tetragonal Zr<sub>3</sub>Cu<sub>4</sub>Ge<sub>6</sub> in I4/mmm; r²SCAN; energy above hull 17 meV/atom; cohesive energy 4.75 eV/atom; states at Fermi level 0.23 per eV per atom; unenhanced Sommerfeld coefficient 7.2 mJ/(mol K²); density 7.67 g/cm³
monoclinic InAsS in P2<sub>1</sub>/m; r2SCAN+rVV10; energy above hull 47 meV/atom; cohesive energy 3.39 eV/atom; states at Fermi level 0.06 per eV per atom; unenhanced Sommerfeld coefficient 0.42 mJ/(mol K²); density 5.65 g/cm³
monoclinic HfZrCoSi<sub>2</sub> in C2/m; r²SCAN; energy above hull 0.0 meV/atom; cohesive energy 6.10 eV/atom; states at Fermi level 0.36 per eV per atom; unenhanced Sommerfeld coefficient 4.20 mJ/(mol K²); density 8.13 g/cm³; formation energy with spin-orbit coupling -0.877 eV/atom
orthorhombic Sr<sub>3</sub>Ag<sub>11</sub> in Immm; r²SCAN; energy above hull 22 meV/atom; cohesive energy 2.83 eV/atom; states at Fermi level 0.30 per eV per atom; unenhanced Sommerfeld coefficient 10.1 mJ/(mol K²); density 7.58 g/cm³
Cr4RuRh in F-43m; r²SCAN; energy above hull 224 meV/atom; cohesive energy 4.11 eV/atom; states at Fermi level 0.72 per eV per atom; unenhanced Sommerfeld coefficient 10.14 mJ/(mol K²); density 9.40 g/cm³
tetragonal Fe<sub>3</sub>Ir<sub>4</sub> in I4/mmm; PBEsol+DMFT; electronic heat capacity coefficient γ 54.509 mJ/(mol K²)
Mn2Ir5SiB2 in P4/mbm; r²SCAN; energy above hull 0.0 meV/atom; cohesive energy 6.46 eV/atom; states at Fermi level 0.15 per eV per atom; unenhanced Sommerfeld coefficient 3.6 mJ/(mol K²); density 14.91 g/cm³; formation energy with spin-orbit coupling -0.523 eV/atom
hexagonal SnTa<sub>3</sub>S<sub>6</sub> in P6<sub>3</sub>/mcm; r²SCAN; isochoric heat capacity (50 K) 54 J/(mol K); isochoric heat capacity (100 K) 116 J/(mol K); isochoric heat capacity (200 K) 193 J/(mol K); isochoric heat capacity (298 K) 220 J/(mol K); isochoric heat capacity (600 K) 242 J/(mol K); isochoric heat capacity (1000 K) 247 J/(mol K)
cubic Ti<sub>2</sub>C in Fd-3m; PET-OMAD-S (machine-learned potential); lowest optical phonon at the zone centre (negative if imaginary) 231.3 cm⁻¹; mean linear thermal expansion coefficient at 300 K 1.749 10⁻⁶/K; mean Grüneisen parameter at 300 K 0.307; heat capacity at constant pressure at 300 K 55.62 J/(mol K); entropy at 298.15 K 48.72 J/(mol K)
monoclinic CaV<sub>2</sub>O<sub>4</sub> in P2<sub>1</sub>/c; harmonic phonons (r2SCAN+U, with PBEsol+U's Born charges); vibrational entropy at 298 K by r2SCAN+U 112.7 J/(mol K); harmonic heat capacity at 298 K by r2SCAN+U 133.0 J/(mol K); lowest phonon among the waves that double the cell (negative if imaginary) by r2SCAN+U 68 cm⁻¹; ratio of the lowest phonon gap's upper edge to its lower (1 if there is no gap) by r2SCAN+U 1; highest phonon at Γ without the LO shift by r2SCAN+U 680 cm⁻¹; most imaginary phonon (negative, or 0 if there is none) by r2SCAN+U 0 cm⁻¹
tetragonal La<sub>2</sub>MgIr<sub>3</sub>Sn<sub>4</sub> in P-4m2; r²SCAN; energy above hull 64 meV/atom; cohesive energy 5.04 eV/atom; states at Fermi level 0.59 per eV per atom; unenhanced Sommerfeld coefficient 13.9 mJ/(mol K²); density 9.88 g/cm³; formation energy with spin-orbit coupling -0.639 eV/atom
GeSi7 in R3; GGA-PBEsol; lowest optical phonon at the zone centre (negative if imaginary) 117.7 cm⁻¹; mean linear thermal expansion coefficient at 300 K -0.068 10⁻⁶/K; mean Grüneisen parameter at 300 K -0.009; heat capacity at constant pressure at 300 K 168.40 J/(mol K); entropy at 298.15 K 190.80 J/(mol K)
orthorhombic BaMo<sub>2</sub>O<sub>7</sub> in Cmc2<sub>1</sub>; a learned potential, harmonic, on a structure that the potential relaxed and DFT didn't; ratio of the lowest phonon gap's upper edge to its lower (1 if there is no gap) by a learned potential 1.64; zero-point energy by a learned potential 69.5 meV per atom; vibrational entropy at 298 K by a learned potential 226 J/(mol K)
Mg14GaSb in P-6m2; r²SCAN; energy above hull 68 meV/atom; cohesive energy 1.88 eV/atom; states at Fermi level 0.35 per eV per atom; unenhanced Sommerfeld coefficient 13.0 mJ/(mol K²); density 2.50 g/cm³; formation energy with spin-orbit coupling -0.044 eV/atom
orthorhombic Sc<sub>2</sub>Co<sub>5</sub>Zn<sub>5</sub> in Pmmm; r²SCAN; energy above hull 94 meV/atom; cohesive energy 3.38 eV/atom; states at Fermi level 0.50 per eV per atom; unenhanced Sommerfeld coefficient 14.2 mJ/(mol K²); density 6.95 g/cm³
amorphous Si84Na16 oxide; r2SCAN+rVV10 (remark: a learned potential made the glass); vibrational entropy at 300 K 1.85 k_B per atom; zero-point energy 99.4 meV/atom
cubic Nb<sub>3</sub>Al<sub>2</sub>N in P4<sub>1</sub>32; r²SCAN; isochoric heat capacity (50 K) 15.6 J/(mol K); isochoric heat capacity (100 K) 57.6 J/(mol K); isochoric heat capacity (200 K) 106.8 J/(mol K); isochoric heat capacity (298 K) 126.0 J/(mol K); isochoric heat capacity (600 K) 142.8 J/(mol K); isochoric heat capacity (1000 K) 147.0 J/(mol K)
monoclinic Ca<sub>5</sub>ZnO<sub>6</sub> in C2/m; r2SCAN+rVV10, harmonic, at constant volume; harmonic heat capacity at 298 K by r2SCAN 251 J/(mol K)
tetragonal Y<sub>5</sub>Cu<sub>4</sub>Al in P4/mmm; r²SCAN; energy above hull 28 meV/atom; cohesive energy 4.24 eV/atom; states at Fermi level 0.63 per eV per atom; unenhanced Sommerfeld coefficient 14.8 mJ/(mol K²); density 5.65 g/cm³
monoclinic Mg<sub>8</sub>Pd<sub>2</sub>Zn in Cm; r²SCAN; energy above hull 37 meV/atom; cohesive energy 2.42 eV/atom; states at Fermi level 0.33 per eV per atom; unenhanced Sommerfeld coefficient 8.5 mJ/(mol K²); density 3.75 g/cm³
monoclinic Cr<sub>2</sub>RuRh in Cm; r²SCAN; energy above hull 100 meV/atom; cohesive energy 4.65 eV/atom; states at Fermi level 0.72 per eV per atom; unenhanced Sommerfeld coefficient 6.80 mJ/(mol K²); density 9.47 g/cm³
hexagonal TiCu<sub>2</sub> in P6/mmm; PET-OMAD-S (machine-learned potential); lowest optical phonon at the zone centre (negative if imaginary) 60.30 cm⁻¹; mean linear thermal expansion coefficient at 300 K 15.25 10⁻⁶/K; thermal expansion coefficient across the c axis at 300 K 13.24 10⁻⁶/K; thermal expansion coefficient along the c axis at 300 K 19.27 10⁻⁶/K; mean Grüneisen parameter at 300 K 2.040; heat capacity at constant pressure at 300 K 71.85 J/(mol K)
ScYN2 in P4/nmm; GGA-PBEsol; entropy at 298.15 K 75.64 J/(mol K)
trigonal ordered AgGa<sub>0.5</sub>Al<sub>0.5</sub>O<sub>2</sub> in P-3m1; r2SCAN, harmonic, at constant volume; harmonic heat capacity at 298 K by r2SCAN 76.0 J/(mol K)